{"formula": "tungsten disulfide (WS2)", "sg": "No. 194", "xc": "PBEsol, with HSE06's band energies", "acoustic phonons' share of the electrons' resistance, to the nearest 5% [%]": 25, "momentum relaxation time of electrons [fs]": 96, "electron mobility from full matrix elements, along the best axis [cm²/(V s)]": 390, "size of the Seebeck coefficient with 10¹⁸ electrons per cm³, by that model [μV/K]": 470, "electrons' density-of-states mass on HSE06's bands [mₑ]": 1.52, "acoustic phonons' share of the holes' resistance, to the nearest 5% [%]": 70}